{"formula": "AgCuO2", "sg": "Pmmm", "xc": "LDA", "unit cell volume (4 atoms) [Å³]": 48.74, "volume per atom [Å³]": 12.19}